{"compound": "Sc9Pt10", "space_group": "I4/m", "method": "r2SCAN", "volume of the conventional unit cell [Å³]": 696.9, "number of atoms in the cell": 38}
{"compound": "CdScSe2", "space_group": "P4/mmm, No. 123", "method": "MS1", "volume of the conventional unit cell [Å³]": 90.05, "number of atoms in the cell": 4, "volume per atom [Å³]": 22.51}